Computed values

- monoclinic C12H12CoN8 (P21/c): HSE06 calculated band gap 3.48 eV
- tetragonal VPd2Au (I4/mmm): r2SCAN calculated band gap 0.00 eV
- triclinic C13H18N4O3S (P-1): HSE06 calculated band gap 3.35 eV
- cubic LiTaCoAl (F-43m), (110) surface plane, 8.3 Å thin film: HISS calculated band gap 0.00 eV
- cubic calcium hexafluorozirconate (Fm-3m), (001) plane strained biaxially by +1.6%: HSE06 calculated band gap 9.14 eV
- Ta3W2Mo (P3m1), (11-20) surface, 4.6 Å film: HSE06 calculated band gap 0.00 eV
- rhombohedral Rb3Cr(OH)6 (R-3c): HSE06 calculated band gap 4.42 eV
- NaLaCu2F8 (I422): r2SCAN+U calculated band gap 3.69 eV
- tetragonal VRh8 (I4/mmm), at a pressure of 6 GPa: HISS calculated band gap 0.00 eV
- C16H17NO5 (P-1): HSE06 calculated band gap 3.53 eV
- Ca3Ga3TaSi2O14 (P321): LAK calculated band gap 4.84 eV
- Sc3Ru2Pt (P4/mmm), (101) surface, 12.2 Å film: HSEsol calculated band gap 0.00 eV
- tetragonal SrPd2P2 (I4/mmm): SOGGA calculated band gap 0.00 eV; vs experiment: band gap 0 eV (ThCr2Si2 type, a metal, no gap)
- Sc3Au3Sb4 (I-43d): HSE06 calculated band gap 0.82 eV
- Y5PSe4 (I4/mmm): HSE06 calculated band gap 0.00 eV
- MoCo2 (Cmcm), (001) surface, 4.1 Å film: HSE06 calculated band gap 0.00 eV